According to r²SCAN, monoclinic zirconium titanate in P2_1/c, No. 14 has an electric field gradient V_zz at Zr of 9.62 ×10²¹ V/m², an EFG asymmetry parameter η at the Zr site of 0.49, an absolute value of eQV_zz/h at the zirconium nucleus of 41.0 MHz, a highest-frequency Zr NQR line of 11.8 MHz, an electric field gradient V_zz at Ti of -2.81 ×10²¹ V/m² and an EFG asymmetry parameter η at the Ti site of 0.83.

According to r2SCAN+rVV10, triclinic In3AsSe6 in P-1, No. 2 has an electric field gradient V_zz at As of -13.3 ×10²¹ V/m², an EFG asymmetry parameter η at the As site of 0.47, an absolute value of eQV_zz/h at the arsenic nucleus of 99.8 MHz and a highest-frequency As NQR line of 51.7 MHz.

According to r2SCAN+rVV10, KIBr in C2/m has an electric field gradient V_zz at K of 0.95 ×10²¹ V/m², an EFG asymmetry parameter η at the K site of 0.27, an absolute value of eQV_zz/h at the potassium nucleus of 1.39 MHz, a highest-frequency K NQR line of 0.705 MHz, an electric field gradient V_zz at I of 123 ×10²¹ V/m² and an EFG asymmetry parameter η at the I site of 0.01.

According to r²SCAN, rhombohedral Y2SrK7B15O30 in R32, No. 155 has an electric field gradient V_zz at Sr of -12.5 ×10²¹ V/m², an EFG asymmetry parameter η at the Sr site of 0.00, an absolute value of eQV_zz/h at the strontium nucleus of 92.4 MHz, a highest-frequency Sr NQR line of 15.4 MHz, an electric field gradient V_zz at Y of -3.83 ×10²¹ V/m² and an EFG asymmetry parameter η at the Y site of 0.00.

At the r2SCAN+rVV10 level, monoclinic Ca2O2Br3 in C2/m, No. 12 shows an electric field gradient V_zz at Ca of 2.94 ×10²¹ V/m², an EFG asymmetry parameter η at the Ca site of 0.73, an absolute value of eQV_zz/h at the calcium nucleus of 2.90 MHz, a highest-frequency Ca NQR line of 0.587 MHz, an electric field gradient V_zz at O of 22.1 ×10²¹ V/m² and an EFG asymmetry parameter η at the O site of 0.92.

At the r²SCAN level, trigonal Ir2CaO6 in P-31m, No. 162 shows an electric field gradient V_zz at Ca of -0.96 ×10²¹ V/m², an EFG asymmetry parameter η at the Ca site of 0.21, an absolute value of eQV_zz/h at the calcium nucleus of 0.944 MHz, a highest-frequency Ca NQR line of 0.201 MHz, an electric field gradient V_zz at O of 6.62 ×10²¹ V/m² and an EFG asymmetry parameter η at the O site of 0.89.

According to r²SCAN, RbSi in I41/acd has an electric field gradient V_zz at Si of -1.13 ×10²¹ V/m² and an EFG asymmetry parameter η at the Si site of 0.72.

According to r²SCAN, rhombohedral Al2Pt7Ca3 in R-3m, No. 166 has an electric field gradient V_zz at Al of -3.23 ×10²¹ V/m², an EFG asymmetry parameter η at the Al site of 0.00, an absolute value of eQV_zz/h at the aluminum nucleus of 11.5 MHz and a highest-frequency Al NQR line of 3.44 MHz.